Computed values

- D022 VNi3 [I4/mmm]: GGA-PBE magnetic moment 0.00 μB per formula unit
- Ni3Ti2As4 [P3m1]: r2SCAN+rVV10 magnetic moment per formula unit 0.00 μB
- Ni3Pd3AgBi [Amm2]: SOGGA (remark: another spin order may be lower) net magnetic moment 0.88 μB/formula unit
- M'-type dysprosium tantalate: HSE (remark: not the ground state) magnetic moment per formula unit 5.00 μB
- CrRaS3 [P6_3/mmc]: r²SCAN magnetic moment 0.00 μB/formula unit
- CoCaSi2O6 [C2/c]: PBEsol+U (remark: other calculations of this phase find no net moment) magnetic moment 3.0 μB/formula unit
- wurtz-stannite HgCu2SiS4: r2SCANh magnetic moment per formula unit 0.00 μB
- SrFe2O9P2 [Pnma]: r2SCAN+U total spin moment 0.00 μB per formula unit
- CrRuPt2 [P4/mmm]: r²SCAN total spin moment 1.65 μB/formula unit
- Gd4SiS3 [I4/mmm]: r²SCAN total spin moment 0.00 μB/formula unit
- Os2RbO6 β-pyrochlore: GGA-PBE total magnetic moment per formula unit 0.00 μB
- Mg3CaGeN4 [Cm]: r²SCAN net magnetic moment 0.00 μB per formula unit
- V2Mn2O3F9 [P1]: r²SCAN (remark: another spin order may be lower) net moment per formula unit 8.99 μB
- IrYCa2O6 [P2_1/c]: r²SCAN magnetic moment per formula unit 2.0 μB
- UPt2Ge2 [P4/nmm]: r²SCAN net moment 0.00 μB/formula unit
- Hf2Tb2O5Se2 [I4/mmm]: r²SCAN (remark: 4f moments left out) total magnetic moment 0.00 μB per formula unit
- Pb2ZrS4 [Pbam]: r2SCAN+rVV10 net moment per formula unit 0.00 μB
- Mo5Ge3 [P6_3/mcm]: optB86b-vdW magnetic moment per formula unit 0.00 μB
- Sc4GeTe4 [C2/m]: r2SCAN+rVV10 net magnetic moment per formula unit 0.00 μB
- AlPS [Pnma]: r²SCAN net magnetic moment 0.00 μB per formula unit
- TaZr3LiN6 [C2]: r²SCAN magnetic moment 0.00 μB per formula unit
- SbSe3 [C2]: r2SCAN+rVV10 magnetic moment per formula unit 0.00 μB
- TaLiN2 [R-3m]: r2SCAN+rVV10 total magnetic moment 0.00 μB per formula unit
- ZnAg3 [Cmce]: r²SCAN total magnetic moment per formula unit 0.00 μB
- V9Co4NiSi8 [Immm]: GGA-PBE net magnetic moment 0.00 μB/formula unit
- Co3GdB2 [P6/mmm]: GGA-PBEsol (remark: other calculations of this phase find no net moment) total spin moment per formula unit 6.95 μB
- PdFe4Nb [F-43m]: vdW-DF-cx net moment 7.39 μB per formula unit
- Ir2KB2 [I4/mmm]: r²SCAN magnetic moment per formula unit 0.00 μB
- GaCs3O3 [C2/m]: r²SCAN net moment 0.00 μB per formula unit
- Rh3Ru3Ge8 [C2]: GGA-PBEsol net moment 0.00 μB/formula unit
- Zn4CdO5 [P3m1]: r²SCAN net magnetic moment 0.00 μB/formula unit
- NbVO4 [Pmma]: HSE (remark: another spin order may be lower) net magnetic moment 2.00 μB per formula unit